Computed values

MEAM (force field) run on FePd4 [I4/m, No. 87] finished: unit cell volume = 143.5 Å³, number of formula units Z = 2
DFT (PBE) run on YLuSi2O7 [C2/m, No. 12] finished: unit cell volume (44 atoms) = 571.6 Å³, volume per atom = 12.99 Å³
PBEsol+D3(BJ) run on ordered Cs0.25K0.25Rb0.5I0.5Br0.5 [I-4m2, No. 119] finished: unit cell volume (16 atoms) = 687.4 Å³, volume per atom = 42.97 Å³
r2SCAN+D4 run on YSc3Hf5Ge8Se24 [Cm] finished: unit cell volume = 2032 Å³, number of atoms in the cell = 82, volume per atom = 24.78 Å³
MACE-MPA-0 (machine-learned potential) run on CaCoS2O8 [C2/m, No. 12] finished: unit cell volume = 312.0 Å³, number of atoms in the cell = 24, volume per atom = 13.00 Å³
rSCAN run on cinnabar-type cadmium telluride finished: unit cell volume = 189.0 Å³, number of formula units Z = 3
r2SCAN meta-GGA run on tugarinovite (molybdenum dioxide) finished: unit cell volume (Z = 4) = 131.4 Å³
DFT (PBEsol) run on Sr2AuP [R3m] finished: unit cell volume (hexagonal axes) = 365.4 Å³, number of formula units Z = 3, volume per atom = 30.45 Å³
r2SCAN meta-GGA run on Cs2BrClF8 [Immm, No. 71] finished: unit cell volume = 458.9 Å³, number of formula units Z = 2, volume per atom = 19.12 Å³
r2SCAN meta-GGA run on double perovskite Ba2ScNbO6 finished: unit cell volume = 559.2 Å³, number of atoms in the cell = 40
DFT (PBEsol) run on InBPSb [P3m1, No. 156] finished: unit cell volume (Z = 3) = 238.5 Å³
SevenNet-l3i5+D3(BJ) (machine-learned potential) run on BiSb3Se6 [R3m, No. 160] finished: unit cell volume (hexagonal axes, Z = 3) = 793.4 Å³, volume per atom = 26.45 Å³
HSE06 hybrid DFT run on Ag3CuIr4(SO4)8 [C2/m, No. 12] finished: unit cell volume = 1272 Å³, number of formula units Z = 2, volume per atom = 13.25 Å³
PBE+U run on CaMg4Y [F-43m, No. 216] finished: unit cell volume = 648.0 Å³, number of atoms in the cell = 24, volume per atom = 27.00 Å³
DFT (PBEsol) run on Ba2PtFeZn6 [Fm-3m, No. 225] finished: unit cell volume = 870.8 Å³, number of atoms in the cell = 40, volume per atom = 21.77 Å³
DFT (PBE) run on zinc-blende gallium antimonide finished: unit cell volume (8 atoms) = 240.3 Å³